Mg2Hg2S3Se (space group C2/m, No. 12) by SevenNet-0 (machine-learned potential) → unit cell volume (16 atoms) 336.6 Å³
In2Ga2AlP5 (space group Cm, No. 8) by DFT-PBEsol → unit cell volume 442.4 Å³, number of atoms in the cell 20
RbKV2F8 (space group Pmmn, No. 59) by PBE+U → unit cell volume (24 atoms) 379.0 Å³
B1 HoSb by DFT-PBEsol → unit cell volume 230.0 Å³, number of formula units Z 4, volume per atom 28.76 Å³
Ga4P2AsSb (space group Cm, No. 8) by PET-OMat-S (machine-learned potential) → unit cell volume 378.9 Å³, number of atoms in the cell 16
NiGe (space group P6/mmm, No. 191) by DFT-r2SCAN → unit cell volume (6 atoms) 83.46 Å³
BAl2P3 (space group Immm, No. 71) by rev-vdW-DF2 → unit cell volume 169.6 Å³, number of atoms in the cell 12
Pb3Te4 (space group C2/m) by vdW-DF2 → unit cell volume 576.5 Å³, number of formula units Z 2
AgGaSi3H2Cl3 (space group P-1, No. 2) by DFT-r2SCAN → unit cell volume (Z = 2) 420.2 Å³
Sc3TiRh4AsTe3 (space group Pm, No. 6) by r2SCAN+rVV10 → unit cell volume (12 atoms) 214.7 Å³
Ca3Y4Te5Br8 (space group C2/m, No. 12) by r2SCAN+rVV10 → unit cell volume 1361 Å³, number of formula units Z 2
MgIn2 (space group I4/mmm, No. 139) by DFT-PBEsol → unit cell volume 141.2 Å³, number of formula units Z 2